First-principles data

compound  space group  case  functional  result
alpha-GaPO4  -  neutral vacant oxygen site (Va_O), site 6c at 0.09 0.68 0.27, O-rich  DFT (r2SCAN)  formation energy without structural relaxation 5.29 eV; change in total magnetization 0.0 Bohr magnetons
Ca2AuSn  Amm2, orthorhombic  -  DFT (r2SCAN)  electron occupation of the 5d subshell per gold atom 9.8; centre of gravity of the occupied Au 5d states with respect to the Fermi energy -4.30 eV; electron occupation of the 5s subshell per tin atom 1.7; centre of gravity of the occupied Sn 5s states with respect to the Fermi energy -7.04 eV; electron occupation of the 5p subshell per tin atom 3.9; centre of gravity of the occupied Sn 5p states with respect to the Fermi energy -1.67 eV
Ag2GaAlO4  C2/m  temperature: 300  DFT (r2SCAN)  phonon thermal conductivity along the c axis at 300 K from r2SCAN Boltzmann transport calculations 17.63 W/mK
BaLaAg5Al5  Pmmm, orthorhombic  -  DFT (r2SCAN)  barium 5d density of states at the Fermi energy per eV per barium atom 0.47; lanthanum 5d density of states at the Fermi energy per eV per lanthanum atom 0.83; lanthanum 4f density of states at the Fermi energy per eV per lanthanum atom 0.099; silver 4d density of states at the Fermi energy per eV per silver atom 0.051; aluminum 3p density of states at the Fermi energy per eV per aluminum atom 0.42